{"formula": "cubic Ga3AlN4", "sg": "P-43m", "case": "Si dopant on a Ga site", "xc": "DD-RSH-CAM", "transition level above valence band (+1/0) [eV]": 4.10, "transition level below conduction band (+1/0) [eV]": 0.04}
{"formula": "hexagonal Zr6CoSn2", "sg": "P-62m", "xc": "r²SCAN", "interband ε2 (0.5 eV)": 44, "interband ε2 (0.75 eV)": 26, "interband ε2 (1 eV)": 25, "interband ε2 (1.25 eV)": 27, "interband ε2 (1.5 eV)": 27, "interband ε2 (2 eV)": 18}
{"formula": "orthorhombic Fe7Ni5", "sg": "Cmmm", "xc": "r²SCAN", "magnetisation [T]": 2.03, "spin polarisation at Fermi level [%]": -60}
{"formula": "Sr2Bi2O5", "sg": "P21/m", "case": "electrons", "xc": "HSE06 with spin–orbit coupling", "highest power factor over relaxation time (300 K) [×10¹⁰ W/(m K² s)]": 21, "highest power factor over relaxation time (600 K) [×10¹⁰ W/(m K² s)]": 45, "highest power factor over relaxation time (900 K) [×10¹⁰ W/(m K² s)]": 68}
{"formula": "Tl8BaCaTe6", "sg": "I4/m", "xc": "r²SCAN+rVV10", "density [g/cm³]": 8.01, "energy above competing phases [meV/atom]": 1, "cohesive energy [eV/atom]": 3.15}
{"formula": "ω-Ta", "xc": "HSE06", "lowest optical phonon at the zone centre (negative if imaginary) [cm⁻¹]": -90.66}
{"formula": "Sn0.067Si0.933", "sg": "Fd-3m", "case": "random mixed crystal", "xc": "r²SCAN", "mean nearest neighbour distances (Si–Si) [Å]": 2.37, "mean nearest neighbour distances (Si–Sn) [Å]": 2.54, "mean nearest neighbour distances (Sn–Sn) [Å]": 2.72}
{"formula": "layered double perovskite Cs4CdSb2Cl12", "xc": "r²SCAN+rVV10", "energy above hull [meV/atom]": 0.0, "cohesive energy [eV/atom]": 3.11, "density [g/cm³]": 3.66, "formation energy with spin-orbit coupling [eV/atom]": -1.753}
{"formula": "orthorhombic GdNi4Sn", "sg": "Cmmm", "xc": "HSE12", "net moment [μB/atom]": 1.6}
{"formula": "vanadium(110)/bismuth germanate (110) stack", "xc": "r²SCAN+rVV10 with HSE06 band edges", "remark": "this method failed a lab check: a barrier's change between two metals on one substrate", "hole barrier [eV]": 2.94}
{"formula": "cubic RaSrMnAmO6", "sg": "F-43m", "xc": "r²SCAN+U", "sizes of spin moments (with spin-orbit coupling, Mn) [μB]": 2.75, "sizes of spin moments (with spin-orbit coupling, Am) [μB]": 4.26}
{"formula": "hexagonal Cu5As", "sg": "P-62m", "xc": "r²SCAN", "interband ε2 (3 eV)": 10, "interband ε2 (5 eV)": 7.3}
{"formula": "triclinic C6H20CuMnO16", "sg": "P-1", "xc": "r²SCAN+U+rVV10", "electron mass (along [111]) [m_e]": 19}
{"formula": "monoclinic Sc6CN2", "sg": "C2/m", "xc": "r²SCAN", "density [g/cm³]": 3.47, "energy above competing phases [meV/atom]": 22, "cohesive energy [eV/atom]": 5.74, "states at Fermi level [per eV per atom]": 0.54}
{"formula": "Ga5AlB2N8", "sg": "P3m1", "xc": "r²SCAN", "volume [Å³/atom]": 10}
{"formula": "rhombohedral Rb2Nb6VCl18", "sg": "R-3", "xc": "r²SCAN+U and HSE06", "strongest infrared line [cm-1]": 219, "strongest infrared line's intensity [km/mol]": 1049, "total infrared intensity [km/mol]": 3773, "highest polar longitudinal frequency [cm-1]": 350}
{"formula": "Mn7CoBi4Sb4", "sg": "P-1", "xc": "r²SCAN", "energy of formation [eV/atom]": -0.1}
{"formula": "monoclinic Ca5Al2Si3O14 (010) surface", "sg": "C2/c", "case": "top layer 2 O (out of 8 O), then 6 O (out of 8 O) and Ca", "xc": "r²SCAN", "empty surface states below conduction bottom [eV]": 0.85, "tensile surface stress averaged over directions [N/m]": 0.9}
{"formula": "hexagonal HfTaNi6", "sg": "P-6m2", "xc": "r²SCAN", "volume [Å³/atom]": 12}
{"formula": "orthorhombic Ti5Co2Zn4", "sg": "Pbam", "xc": "r²SCAN", "nearest neighbours (Ti–Co) [Å]": 2.38, "nearest neighbours (Co–Zn) [Å]": 2.59, "nearest neighbours (Ti–Zn) [Å]": 2.74}
{"formula": "C10H7N3", "sg": "P-1", "xc": "ωB97X", "computed smallest direct gap [eV]": 8.191}
{"formula": "UPd5Al2", "sg": "I4/mmm", "xc": "r²SCAN", "wavelength (dip in reflectance) [nm]": 620, "reflectance (dip in reflectance) [%]": 44}
{"formula": "rhombohedral Ni2ZrSnO6", "sg": "R3", "case": "ferromagnetic (0001) sheets with alternating magnetization", "xc": "r²SCAN", "largest spin moment on one atom [μB]": 1.616, "energy relative to the ferromagnetic start [meV per Ni atom]": -29.90}
{"formula": "tetragonal LaNiRhSbP", "sg": "P4/nmm", "xc": "r²SCAN", "mean Bader charge (La) [e]": 1.58, "mean Bader charge (Ni) [e]": -0.29, "mean Bader charge (Rh) [e]": -0.48, "mean Bader charge (Sb) [e]": -0.40, "mean Bader charge (P) [e]": -0.41}
{"formula": "P213 FeSi(110) on Fm-3m ZrO2(110)", "xc": "r²SCAN+rVV10 with HSE06 band edges", "valence offset (film less substrate) [eV]": 3.05, "conduction offset (film less substrate) [eV]": -0.487}
{"formula": "AuInO2", "sg": "R-3m", "case": "electrons", "xc": "HSE06 with spin–orbit coupling", "Seebeck coefficient at 900 K (doping 1e+18 per cm³) [μV/K]": -409, "Seebeck coefficient at 900 K (doping 1e+19 per cm³) [μV/K]": -332, "Seebeck coefficient at 900 K (doping 1e+20 per cm³) [μV/K]": -153}
{"formula": "CdZn3S2Te2", "sg": "R3m", "xc": "r²SCAN", "remark": "without LO-TO splitting", "top optical phonon [cm-1]": 327}
{"formula": "hexagonal Hf6MnAl2", "sg": "P-62m", "xc": "r²SCAN", "shear modulus [GPa]": 58.8, "Young's modulus [GPa]": 149, "Poisson ratio": 0.26, "density [g/cm³]": 11, "hydrostatic bulk modulus [GPa]": 105, "universal anisotropy index": 0.53}
{"formula": "monoclinic Cu2Au7Ga2", "sg": "C2/m", "xc": "r²SCAN", "quadrupole coupling size (Ga) [MHz]": 15.4, "highest NQR line (Ga) [MHz]": 8.76}
{"formula": "palladium(100)/potassium hexachloroplatinate (100), coincidence cell 4", "xc": "r²SCAN+rVV10", "shortest distance across [Å]": 2.47, "interface dipole [eV]": 0.653}
{"formula": "hexagonal Ti3GaC2", "sg": "P63/mmc", "xc": "r²SCAN", "field gradient Vzz (Ga) [×10²¹ V/m²]": -15.3, "field gradient's asymmetry (Ga)": 0.00, "quadrupole coupling size (Ga) [MHz]": 63.3, "highest NQR line (Ga) [MHz]": 31.7, "field gradient Vzz (C) [×10²¹ V/m²]": 0.43, "field gradient's asymmetry (C)": 0.00}
{"formula": "tetragonal LaNi2GeSb (110) surface", "sg": "P4/nmm", "case": "4.3-Å-thick slab", "xc": "PBEsol", "surface energy [J/m2]": 1.2}